Computed values

compound	space group	system	functional	remark	result
V3Al2	P4/mbm	under 10 GPa pressure	r²SCAN	-	589 nm reflectivity 51.53 %; refractive index at 589 nm 3.660; k (589 nm) 2.913; refractive index at 193 nm 2.149; k (193 nm) 1.621
(111)-oriented pyrochlore bismuth iridate surface	-	3 O termination above BiIr3 and, on the other side, 3 O termination above O	r²SCAN	-	average surface energy of the two slab faces 1.16 J m⁻²; half the trace of the mean surface stress tensor (tensile positive) 2.1 N/m
amorphous Hf71Al19Zr10 oxide	-	-	r2SCAN+rVV10	a learned potential made the glass	optical relative permittivity ε_opt 4.13; static dielectric constant 17.2
MnIrPt6	I4/mmm	-	HSE	-	density of states N(E) averaged over approximately E_F ± 0.4 eV 0.768 states/eV per atom; maximum local spin moment 4.424 μB
NaNdSe2	R-3m	-	r2SCAN + spin-orbit coupling	-	intrinsic electrical conductivity in the a direction divided by the relaxation time at 900 K 5.8e-05 ×10¹⁸ per Ω m s; intrinsic c-axis conductivity normalised by the relaxation time τ at 900 K 4.5e-05 ×10¹⁸ per Ω m s
Y2CoRhB2N2	P-4m2	-	r²SCAN	-	Co atomic magnetic moment μ(Co) 0.20 μB
Ba2Zn4Ga3Ge	P-4m2	-	r²SCAN	-	ε_1 at 633 nm -1.3; imaginary part of the relative permittivity at 633 nm 17
Ca2Cu5Au12	R-3m	-	r²SCAN	-	calculated fundamental gap including spin–orbit effects 0.00 eV
CdMnCl6	R-3m	-	r2SCAN+U+rVV10	-	EFG tensor eigenvalue V_zz for Cl 18.1 ×10²¹ V/m²; EFG asymmetry parameter η at the Cl site 0.70; magnitude of the Cl quadrupole coupling constant 35.7 MHz; highest pure quadrupole resonance frequency of chlorine 19.3 MHz
MgZn2STeSe	C2	-	GGA-PBEsol	-	direction-averaged hole mass m_h (harmonic mean) 0.330 m_e; G_VRH 22.21 GPa; Young's modulus (Voigt–Reuss–Hill average) 58.90 GPa; Γ-point frequency of the computational cell's topmost phonon branch 333.4 1/cm; mixing enthalpy with respect to Imm2 MgZn2SSe2 and Imm2 MgZn2STe2 7.083 meV/atom; ν_VRH 0.326
(11-20)-oriented YInTeSe surface	R3m	YInTeSe termination above YInTeSe, from the bulk band edges	HSE	-	surface EA 3.00 eV
YAG (yttrium aluminium garnet)	Ia-3d	point defect Ti(Y)	HSE	-	ZPL (e⁻ capture at q = +1) 3.53 eV; average vibrational quantum for electron capture by a centre of charge +1 77 meV
(110)-oriented AgCu9 surface	P4/mmm	7.3 Å thick film	GGA-PBEsol	-	surface energy per unit area 1.65 J m⁻²
C15H13Br4NO4	P-1	-	r2SCAN+rVV10	-	average QTAIM atomic volume of C 8.7 Å3; average QTAIM atomic volume of H 6.5 Å3; average QTAIM atomic volume of O 14.3 Å3; average QTAIM atomic volume of N 14.5 Å3; average QTAIM atomic volume of Br 34.6 Å3
KCu2SnF8	P-1	-	r²SCAN	-	μ_0M_s 0.065 T; spin polarisation P(E_F) -100 %
Hg3Cd8TaSe12	P1	-	r2SCAN+rVV10	-	formation energy from the elements -0.49 eV per atom
Fe2Ir9Zn	P4/mmm	-	r²SCAN	-	mean atomic volume 13.9 Å^3/atom
TiGeO3	R-3	-	r²SCAN	-	density 3.86 g/cm3; formation energy with respect to competing phases 94 meV/atom; atomization energy per atom 5.86 eV per atom
tetragonal ZrO2(001)/tetragonal Cu2ZnGeS4(001) stack	-	-	r2SCAN+rVV10 with HSE06 band edges	-	valence-band edge of ZrO2 above that of Cu2ZnGeS4 -3.36 eV; conduction-band edge of ZrO2 above that of Cu2ZnGeS4 0.68 eV
MgSc2B6	P6/mmm	(10-10) surface, 4.7 Å film	r²SCAN	-	density of states N(E) averaged over approximately E_F ± 0.2 eV 0.456 states/eV per atom
RbLiHfS3	Cmcm	point defect Hf(Li)	r2SCAN with HSE06 band edges	-	unpaired electron number in the q = +3 state 0.00; unpaired electron number in the q = +2 state 1; unpaired electron number in the q = +1 state 0.00
Ag3InCl8	C2/m	-	r2SCAN+rVV10	-	Cl 3p-band center vs. E_F (occupied states) -2.87 eV
Pd2CdAuZn	Cmcm	-	GGA-PBEsol	-	bulk modulus 150 GPa
Cs2TiW3O12	R-3m	-	r²SCAN	-	bulk modulus 133 GPa
Ta4Co5As5	I-4	point defect Ge(As), 8g site at (0.09, 0.21, 0.75)	r2SCAN with HSE06 band edges	-	(+1/0) defect level above the top of the valence band 0.73 eV; (+1/0) defect level below the bottom of the conduction band 1.16 eV; (0/-1) defect level above the top of the valence band 0.87 eV; (0/-1) defect level below the bottom of the conduction band 1.02 eV
K2NaVF6	R-3m	-	r2SCAN+U	-	magnetization M 0.20 μB per atom
Cu2AgGa	Pmmn	-	r²SCAN	-	average QTAIM atomic volume of Cu 12.4 Å3; average QTAIM atomic volume of Ag 16.7 Å3; average QTAIM atomic volume of Ga 13.7 Å3
Cd4MnSe4Te	I-4	-	GGA-PBEsol	-	G_VRH 14.56 GPa; Young's modulus (Voigt–Reuss–Hill average) 39.83 GPa; single-crystal elastic constant C11 66.44 GPa; single-crystal elastic constant C12 40.08 GPa; single-crystal elastic constant C13 44.32 GPa; single-crystal elastic constant C33 61.12 GPa
C20H14F4N4O2	P-1	-	r2SCAN+rVV10	-	conduction-band effective mass 8° off the ac-plane normal 3.1 m_e; electron effective mass in a direction tilted 8 degrees from the a axis 6.5 m_e
Mn5Pd10In4Sb	R-3m	-	r2SCAN + spin-orbit coupling	-	magnetocrystalline anisotropy constant -0.024 MJ/m³; E_MCA -0.0098 meV per magnetic atom; spin-only saturation magnetization μ₀M_s 0.79 T
Hg4SSe2Te	I-42m	-	PET-MAD-S 1.6 (machine-learned potential)	-	single-crystal elastic constant C44 20.47 GPa; ν_VRH 0.373; longitudinal acoustic velocity (polycrystalline average) 2.867 km s⁻¹; v_t (polycrystal) 1.290 km s⁻¹; elastic-constant Debye temperature T_D 139.2 K
Ti2VO3(PO4)	P1	-	r2SCAN+U and HSE06	-	electronic contribution to the dielectric constant 4.09; ε_0 − ε_∞ 7.25; refr. index 2.02; refractive index anisotropy (Δn) 0.160; sub-gap reflectivity R 0.114; electronic polarizability α_e 15.9 Å³ per formula unit